{"formula": "Mg₇Mn₃V₃O₁₃", "sg": "R3", "case": "temperature: 300", "xc": "Boltzmann equation in PET-OMat, on a structure that the potential relaxed and DFT didn't", "remark": "without scattering by spins", "BTE-calculated LTC along the b axis at 300 K using a machine-learning force field (MLFF) [W m-1 K-1]": 7.06, "MLIP-based BTE lattice thermal conductivity along c at 300 K [W m-1 K-1]": 8.12}